Computed values

We ran HSE06 hybrid DFT on rhombohedral PbSn [R-3m] and found that its unit-cell volume (hexagonal axes) is 923.2 Å³, its number of formula units Z is 12 and its volume per atom is 38.47 Å³.
When trigonal In<sub>2</sub>Ga<sub>2</sub>As<sub>3</sub>Sb [P3m1] is calculated with SevenNet-0 (machine-learned potential), the cell volume V is 226.2 Å³ and the number of atoms in the cell is 8.
When cubic CdO [Fm-3m] is calculated with r²SCAN+D3(BJ), the unit cell volume (8 atoms) is 104.2 Å³ and the volume per atom is 13.03 Å³.
We ran DFT (PBEsol) on orthorhombic ZnSiO<sub>3</sub> [Pnc2] and found that its cell volume V is 173.6 Å³ and its number of formula units Z is 4.
We ran DFT-LDA on cubic TaIr<sub>2</sub>In [Fm-3m] and found that its unit cell volume (16 atoms) is 256.1 Å³.
We ran SOGGA on YLaNi4Ga2 [P-6m2] and found that its cell volume V is 132.5 Å³ and its number of formula units Z is 1.
We ran r2SCAN meta-GGA on cubic Mg<sub>3</sub>ZnS<sub>4</sub> [P-43m] and found that its volume of the unit cell is 174.4 Å³ and its number of formula units Z is 1.
When monoclinic SbO(AsO<sub>4</sub>) [C2/c] is calculated with r2SCAN meta-GGA, the unit cell volume (28 atoms) is 375.8 Å³.
We ran DFT (PBEsol) on monoclinic BaSrY<sub>2</sub>O<sub>5</sub> [Cm] and found that its cell volume V (18 atoms) is 296.1 Å³ and its volume per atom is 16.45 Å³.
We ran DFT (PBE) on orthorhombic Cr<sub>2</sub>VSbO<sub>8</sub> [Imm2] and found that its volume of the unit cell is 252.0 Å³ and its number of atoms in the cell is 24.
We ran r²SCAN+rVV10 on tetragonal MgBeTe<sub>2</sub> [I-42d] and found that its conventional cell volume is 438.9 Å³, its number of formula units Z is 4 and its volume per atom is 27.43 Å³.
We ran r²SCAN+rVV10 on orthorhombic CsRbNiO<sub>2</sub> [Cmcm] and found that its cell volume (20 atoms) is 475.8 Å³.
We ran bond-order (force field) on zinc-blende CdSe [F-43m] and found that its conventional cell volume (Z = 4) is 220.8 Å³.
When Ba2SmWO6 [Fm-3m] is calculated with DFT (PBE), the volume of the unit cell (Z = 4) is 626.8 Å³.
When tetragonal Zn<sub>2</sub>PbSe<sub>4</sub> [I-42m] is calculated with SevenNet-0 (machine-learned potential), the conventional cell volume is 378.9 Å³, the number of formula units Z is 2 and the volume per atom is 27.07 Å³.
When orthorhombic Sr<sub>3</sub>Fe<sub>2</sub>N<sub>4</sub> [Pnna] is calculated with r2SCAN meta-GGA, the unit cell volume is 560.2 Å³ and the number of formula units Z is 4.
We ran DFT (PBEsol) on rhombohedral Pb<sub>4</sub>STe<sub>3</sub> [R-3m] and found that its unit-cell volume (hexagonal axes) is 751.0 Å³ and its number of formula units Z is 3.
We ran DFT (PBE) on tetragonal Cr<sub>5</sub>F<sub>14</sub> [P4/m] and found that its volume of the unit cell (Z = 1) is 282.0 Å³.
When pyrite-type GeN2 [Pa-3] is calculated with r²SCAN+rVV10, the conventional cell volume is 101.8 Å³ and the number of atoms in the cell is 12.
When tetragonal Cu<sub>2</sub>CdTiS<sub>4</sub> [I-42m] is calculated with PET-MAD-S 1.6 (machine-learned potential), the conventional cell volume is 320.5 Å³ and the number of atoms in the cell is 16.
We ran r²SCAN+rVV10 on hexagonal Na<sub>2</sub>PtBe [P6<sub>3</sub>/mmc] and found that its unit cell volume (8 atoms) is 184.6 Å³ and its volume per atom is 23.08 Å³.
We ran PET-MAD-S 1.6 (machine-learned potential) on cubic Mg<sub>3</sub>ZnO<sub>4</sub> [P-43m] and found that its volume of the unit cell is 94.62 Å³ and its number of formula units Z is 1.
We ran DFT (PBE) on La3AgSnS7 [P63, no. 173] and found that its unit cell volume is 577.7 Å³ and its number of formula units Z is 2.
We ran DFT (PBE) on Sn3SiO8 [R-3] and found that its unit cell volume (hexagonal axes) is 373.6 Å³ and its number of formula units Z is 3.
When Gd2Au2GaAs [P-6m2] is calculated with DFT (PBEsol), the unit cell volume (Z = 1) is 126.7 Å³.
When NiPdCu2 [P4/mmm] is calculated with r2SCAN meta-GGA, the unit cell volume (4 atoms) is 48.76 Å³ and the volume per atom is 12.19 Å³.
We ran PET-MAD-S 1.6 (machine-learned potential) on tetragonal Ge<sub>5</sub>S<sub>2</sub>Se<sub>3</sub> [I4/mmm] and found that its unit cell volume is 429.4 Å³ and its number of formula units Z is 2.
We ran PET-MAD-S 1.6 (machine-learned potential) on hexagonal Ti<sub>2</sub>Ge [P6<sub>3</sub>/mmc] and found that its unit cell volume (6 atoms) is 94.16 Å³.
We ran DFT (PBEsol) on trigonal B<sub>8</sub>NAs<sub>4</sub>Sb<sub>3</sub> [P3m1] and found that its unit cell volume is 229.7 Å³ and its number of atoms in the cell is 16.
We ran r2SCAN meta-GGA on Ta3B4 [Immm] and found that its conventional cell volume is 144.2 Å³, its number of formula units Z is 2 and its volume per atom is 10.30 Å³.
We ran DFT (PBEsol) on trigonal Cd<sub>2</sub>SeTe [P3m1] and found that its cell volume is 124.7 Å³ and its number of atoms in the cell is 4.
When In4AlPN4 [Imm2] is calculated with MS-PBEl, the conventional cell volume is 330.7 Å³ and the number of atoms in the cell is 20.